Simulation summary

* Ga4OSe4 (Cm, no. 8): Meep, on r²SCAN with the gap of HSE06 248 nm extinction ratio as a wire-grid polarizer 42.5 dB, wire-grid transmittance T at λ = 248 nm 37 %
* popovite (Cu5O2(AsO4)2): Meep, on r²SCAN+U with the gap of HSE06 248 nm extinction ratio as a wire-grid polarizer 10.2 dB, wire-grid transmittance T at λ = 248 nm 62 %